| compound | symmetry | system | method | remark | result |
|---|---|---|---|---|---|
| pyrochlore Sn$_{2}$Ta$_{2}$O$_{7}$ | - | - | r²SCAN | - | zz component of the Sn electric-field-gradient tensor in its principal axis system -24.9 ×10²¹ V/m²; electric field gradient asymmetry η at the tin nucleus 0.00; zz component of the Ta electric-field-gradient tensor in its principal axis system -2.34 ×10²¹ V/m²; electric field gradient asymmetry η at the tantalum nucleus 0.00; abs(C$_{Q}$) for Ta 179 MHz; highest ν$_{NQR}$(Ta) 38.4 MHz |
| trigonal Bi$_{4}$In$_{2}$S$_{9}$ | P$\bar{3}$c1 | N atom occupying a S lattice site, at (0.03, 0.35, 0.91), Wyckoff 12g, synthesis conditions most conducive to this defect | r2SCAN+rVV10 with HSE06 band edges | - | formation energy E$_{f}$ of the defect with charge +1 for a Fermi level at the top of the valence band 2.96 eV; formation energy E$_{f}$ of the defect with charge -1 for a Fermi level at the top of the valence band 3.18 eV |
| orthorhombic MnPd$_{3}$O$_{6}$ | Cmmm | - | r2SCAN+U | - | zz component of the Mn electric-field-gradient tensor in its principal axis system 5.16 ×10²¹ V/m²; electric field gradient asymmetry η at the manganese nucleus 0.77; abs(C$_{Q}$) for Mn 41.2 MHz; highest ν$_{NQR}$(Mn) 11.3 MHz |
| monoclinic Fr$_{2}$WF$_{7}$ | C2/c | - | r2SCAN+U | - | absolute value of the spin moment μ$_{S}$ at the W site (SOC included) 0.46 μB; total spin magnetic moment with spin-orbit coupling 0.98 μB per formula unit |
| hexagonal CaNi$_{3}$Al$_{2}$ | P6/mmm | - | r2SCAN, with independent particles | - | thin-film extinction coefficient (k) at λ = 248 nm 1.84; 248 nm refractive index (RI) of the film 1.36 |
| monoclinic SnPO$_{3}$F | P2$_{1}$/c | S atom occupying a F lattice site | r2SCAN+rVV10 with HSE06 band edges | - | charge-state transition level (0/-) referenced to the VBM 1.72 eV; charge-state transition level (0/-) under the CBM 2.73 eV |
| tetragonal Ga$_{2}$TeSe$_{2}$ | I4$_{1}$md | Te vacancy | r2SCAN+rVV10 with HSE06 band edges | further charges may be stable | charge-state transition level (2+/0) referenced to the VBM 0.12 eV; charge-state transition level (2+/0) under the CBM 2.41 eV; charge-state transition level (0/-) referenced to the VBM 1.45 eV; charge-state transition level (0/-) under the CBM 1.07 eV; charge-state transition level (-/2-) referenced to the VBM 1.78 eV; charge-state transition level (-/2-) under the CBM 0.75 eV |
| cubic La$_{3}$Cu$_{3}$As$_{4}$ | I$\bar{4}$3d | - | r2SCAN shifted to the HSE06 gap | - | n(0) 4.08; high-frequency dielectric constant 16.7; optical constant n at 589 nm 4.90; direct-transition absorption onset at α = 1 × 10⁴ cm⁻¹ 1.11 eV; calculated absorption onset energy minus bandgap 0.20 eV; direct-transition absorption onset at α = 10 × 10⁴ cm⁻¹ 1.61 eV |
| rhombohedral CaSc$_{2}$ZrO$_{6}$ | R3 | - | r²SCAN | signs depend on the cell's orientation | piezoelectric stress constant (e$_{11}$) -0.24 C m⁻²; piezoelectric stress constant (e$_{14}$) 0.05 C m⁻²; piezoelectric stress constant (e$_{15}$) 0.18 C m⁻²; piezoelectric stress constant (e$_{22}$) 0.04 C m⁻²; piezoelectric stress constant (e$_{31}$) 0.14 C m⁻²; piezoelectric stress constant (e$_{33}$) 0.86 C m⁻² |
| In3Ga3P2As4 | P3m1 | +0.8% biaxial strain in the (11-20) plane | r²SCAN | - | calculated direct band gap 0.310 eV |
| orthorhombic Ta$_{2}$Rh$_{5}$Ga | Pbam | - | r²SCAN | - | average interband ε₂ between 800 and 2500 nm 33 |
| tetragonal ZnBeTe$_{2}$ | I$\bar{4}$2d | - | r2SCAN+rVV10 and r2SCAN | - | α$_{e}$ 0.382; electron polaron binding energy 13 meV; polaron mass for electrons 0.37 m0; Fröhlich coupling constant α for holes 0.429; h⁺ polaron binding energy 14 meV; h⁺ polaron eff. mass 0.54 m0 |